Calculated properties

[BEEF-vdW] MnCo3Ni12 (space group P4/mmm): magnetic moment = 1.00 μB/atom
[DFT (r2SCAN)] Eu7Cl2F12 (space group P-6): magnetic moment = 2.33 μB/atom
[r2SCAN+U] CaAgCuF6 (space group P-1): magnetic moment = 0.00 μB/atom
[DFT (r2SCAN)] Ti3V2As3 (space group P6_3/mcm): magnetic moment = 0.06 μB/atom
[DFT (r2SCAN)] Eu2Pd3Si (space group R-3m): magnetic moment = 2.38 μB/atom
[DFT (r2SCAN)] VNi3Pt6 (space group P2_1/m): magnetic moment = 0.26 μB/atom
[DFT (r2SCAN)] LaMnIrGe2 (space group I-4m2): magnetic moment = 0.00 μB/atom
[DFT-PBEsol] GdFeO3-type bismuth manganite, (001)-oriented surface, d_slab = 5.4 Å: magnetic moment = 0.80 μB/atom
[MGGAC] Ag2CoSiTe4 (space group I-4) (remark: not the ground state): magnetic moment = 0.38 μB/atom
[mBEEF] V2Mn2C3 (space group C2/m): magnetic moment = 0.80 μB/atom
[optB86b-vdW] pyrite-type gold diantimonide: magnetic moment = 0.00 μB/atom
[PBEsol+U+SOC] Li3PrSb2 (space group P-3m1), (10-10)-oriented surface, d_slab = 3.9 Å: magnetic moment = 0.34 μB/atom
[DFT (r2SCAN)] Ba2ZnIrO6 (space group Fm-3m): magnetic moment = 0.00 μB/atom
[DFT (LDA)] NiMn2S4 (space group C2/m) (remark: not the ground state): magnetic moment = 0.20 μB/atom
[DFT-PBEsol] V7In (space group I4/mmm): magnetic moment = 0.00 μB/atom
[DFT (r2SCAN)] ordered Mn2In0.5Ga0.5C (space group P-6m2): magnetic moment = 0.00 μB/atom
[DFT (r2SCAN)] Sr2BiO4 (space group Pbam): magnetic moment = 0.00 μB/atom
[r2SCAN+U] molybdenum sesquioxide (space group R-3c): magnetic moment = 0.00 μB/atom
[WC] L12 Mn3Ge (space group Pm-3m), under uniaxial strain of -1.2% in the [001] direction: magnetic moment = 1.74 μB/atom [experiment: unstrained Mn3Ge (D0_22, I4/mmm): saturation moment per atom = 0.23 μB (298 K, composition Mn3.4Ge)]
[DFT (r2SCAN)] LaPtSb (space group F-43m): magnetic moment = 0.00 μB/atom
[r2SCAN+U] RbNiRu2O8 (space group C2/m): magnetic moment = 0.00 μB/atom
[r2SCAN+rVV10] CuRuO4 (space group P2/c): magnetic moment = 0.17 μB/atom
[r2SCAN+rVV10] KPbBi (space group Pnma): magnetic moment = 0.00 μB/atom
[DFT (r2SCAN)] Tc2FeSi (space group Pmn21) (remark: the magnetic order is undecided): magnetic moment = 0.00 μB/atom